| Compound | Symmetry | Case | Method | Remark | Conduction-band effective mass [m0] | experimental value |
|---|---|---|---|---|---|---|
| Tb<sub>2</sub>O<sub>2</sub>Se | P-3m1 | - | r²SCAN | - | 0.63 | - |
| Ba2C3 | Pnnm | - | r²SCAN | - | 0.87 | - |
| C36H26Cl2N2O8 | P-1 | - | r2SCAN+rVV10 | - | 12.00 | - |
| CaZn<sub>2</sub>WO<sub>6</sub> | R3 | - | r2SCAN+D3(BJ) | doubtful | 1.63 | - |
| KAtBr4 | I4/mcm | - | r2SCAN+rVV10 | - | 0.64 | - |
| CaFeTeO6 | P-31c | - | r2SCAN+U | - | 2.60 | - |
| Bi<sub>2</sub>PoSe<sub>2</sub> | R3m | atomically thin sheet, layer number N = 1 | optB86b-vdW | - | 0.07 | - |
| CsMnGa<sub>2</sub>(PO<sub>4</sub>)<sub>3</sub>·2H<sub>2</sub>O | C2/c | - | r2SCAN+U | - | 0.47 | - |
| Mg3 N4 Pu1 | No. 13 | - | r²SCAN | - | 1.90 | - |
| PuI<sub>2</sub>F | R3m | - | r2SCAN+rVV10 | - | 8.70 | - |
| KNaCdTe<sub>2</sub> | I-4m2 | - | WC | - | 0.13 | - |
| ZnN<sub>6</sub> | C2 | - | PBEsol | doubtful | 1.41 | - |
| HgHI | C2 | - | r2SCAN+rVV10 | - | 0.80 | - |
| Zn2SeTe | I-42d | - | HSE06 | - | 0.12 | - |
| Sr4Sb2O | I4mm | - | r²SCAN | - | 0.24 | - |
| KNa<sub>5</sub>H<sub>4</sub>F<sub>2</sub> | Cmmm | - | r²SCAN | - | 1.06 | - |
| Cd<sub>4</sub>SnSiO<sub>8</sub> | P2/m | under an applied pressure of 3 GPa | r²SCAN | - | 0.20 | - |
| Na<sub>3</sub>PaNp<sub>2</sub>N<sub>6</sub> | C2/m | - | r²SCAN | - | 5.10 | - |
| KNaO | Cmce | - | r²SCAN | - | 0.41 | - |
| Mg<sub>3</sub>Mn<sub>4</sub>O<sub>7</sub> | Immm | - | r2SCAN+U | - | 0.34 | - |
| FrNa<sub>5</sub>P<sub>2</sub> | Immm | - | r2SCAN+rVV10 | - | 0.13 | - |
| Fr<sub>2</sub>NiF<sub>5</sub> | P4/mmm | - | r2SCAN+U | - | 19.00 | - |
| NaMo<sub>2</sub>(PO<sub>4</sub>)<sub>3</sub> | C2 | - | r2SCAN+U | - | 6.00 | - |
| Ba<sub>2</sub>RhTaO<sub>6</sub> | Fm-3m | - | PBEsol | doubtful | 0.43 | - |
| orpiment (As<sub>2</sub>S<sub>3</sub>) | - | uniaxially strained by -1.2% along [001] | r2SCAN+D3(BJ) | - | 1.13 | - |
| Mg2Ga4SnGeN8 | Amm2 | - | r²SCAN | - | 0.17 | - |
| CuInTe<sub>2</sub> | Pm | - | r2SCAN+D3(BJ) | doubtful | 0.24 | CuInTe2 (I-42d): electron mass 0.16 m_e (density-of-states, from fit to transport data, fit to electrical data) |
| CdI2-type SiS<sub>2</sub> | - | under an applied pressure of 4 GPa | r²SCAN | - | 0.35 | - |
| C<sub>13</sub>H<sub>9</sub>ClN<sub>2</sub>O<sub>2</sub>S | P-1 | - | r2SCAN+rVV10 | - | 6.40 | - |
| Hf3Zr2S2Se8 | Cm | sheet, 2 layers | HSE06+D3(BJ) | doubtful | 0.43 | - |
| K2NiF4-type Ca<sub>2</sub>GeO<sub>4</sub> | - | ε<sub>biax</sub> = +0.75% in the (100) plane | PBEsol | - | 0.42 | - |
| CdGe<sub>2</sub>O<sub>5</sub> | C2/c | - | PBEsol | - | 0.24 | - |